Computed values

r²SCAN gives cubic ThHg2Sn (Fm-3m) a unit cell volume (Z = 4) of 408.3 Å³ and a volume per atom of 25.52 Å³.

rVV10 predicts that tetragonal PdNi3Al4 (P4/mmm) has a volume of the conventional unit cell of 102.9 Å³, a number of atoms in the cell of 8 and a volume per atom of 12.87 Å³.

rev-vdW-DF2 gives monoclinic ZrPtSe4 (P2/m) a unit cell volume (6 atoms) of 141.2 Å³.

PET-OMat-S (machine-learned potential) gives monoclinic Li5GeP3 (C2/c) a unit cell volume of 600.9 Å³, a number of atoms in the cell of 36 and a volume per atom of 16.69 Å³.

PBEsol predicts that monoclinic TaVO5 (Cm) has a cell volume of 180.5 Å³ and a number of atoms in the cell of 14.

r²SCAN gives hexagonal HfZnIn (P-6m2) a unit cell volume of 57.09 Å³, a number of formula units Z of 1 and a volume per atom of 19.03 Å³.

r²SCAN+rVV10 gives C12H12ClFN2O3 (P-1) a volume of the conventional unit cell of 604.5 Å³ and a number of atoms in the cell of 62.

SevenNet-0+D3(BJ) (machine-learned potential) gives monoclinic CaLaZnSbO6 (Cm) a unit-cell volume (20 atoms) of 251.5 Å³ and a volume per atom of 12.57 Å³.

r²SCAN gives monoclinic V6RuIr5 (P2/m) a unit cell volume of 164.6 Å³, a number of formula units Z of 1 and a volume per atom of 13.72 Å³.

r²SCAN predicts that tetragonal CsReO4 (cesium perrhenate) (I41/a) has a unit cell volume (Z = 4) of 514.3 Å³.

LDA predicts that tetragonal WMoO6 (P4mm) has a unit cell volume of 108.9 Å³ and a number of formula units Z of 1.

PBEsol gives orthorhombic Ti3Nb3Ir2 (Pmm2) a conventional cell volume of 127.5 Å³, a number of atoms in the cell of 8 and a volume per atom of 15.94 Å³.